ordered K0.5Na0.5NbO3 (R3m) was studied in SevenNet-l3i5 (machine-learned potential), where its volume of the conventional unit cell (hexagonal axes) equals 400.9 Å³, its number of atoms in the cell equals 30 and its volume per atom equals 13.36 Å³. ZrCu3NaTeSeS2 (Cm) was studied in r2SCAN, where its volume of the conventional unit cell (Z = 2) equals 403.7 Å³ and its volume per atom equals 22.43 Å³. GaInS3 (P6_3/mmc) was studied in r2SCAN, where its volume of the conventional unit cell equals 211.6 Å³ and its number of formula units Z equals 2. Within WC, Hg7SeSTe5 (Cm) is found to have a volume of the conventional unit cell (Z = 2) of 880.8 Å³. Ni2TiSi (Fm-3m) was studied in PBEsol, where its volume of the conventional unit cell equals 188.0 Å³ and its number of formula units Z equals 4. Within PBEsol, AlMo2Ti (P4/mmm) is found to have a volume of the conventional unit cell of 61.44 Å³ and a number of formula units Z of 1. Na2NiN6H14 (I4/m) was studied in r2SCAN+rVV10, where its volume of the conventional unit cell (Z = 4) equals 794.9 Å³. Within LDA, Ta3VSi4 (Pmm2) is found to have a volume of the conventional unit cell of 117.2 Å³ and a number of formula units Z of 1. Within r2SCAN+rVV10, SnGe2S3 (Pnma) is found to have a volume of the conventional unit cell of 532.6 Å³, a number of atoms in the cell of 24 and a volume per atom of 22.19 Å³. Ga4CrGe (Pnnm) was studied in r2SCAN, where its volume of the conventional unit cell equals 400.6 Å³ and its number of atoms in the cell equals 24. Within MACE-MPA-0 (machine-learned potential), Ti2Al5 (R-3m) is found to have a volume of the conventional unit cell (hexagonal axes, Z = 3) of 349.6 Å³ and a volume per atom of 16.65 Å³. Within r2SCAN, RhTbO3 (Pnma) is found to have a volume of the conventional unit cell (Z = 4) of 229.4 Å³.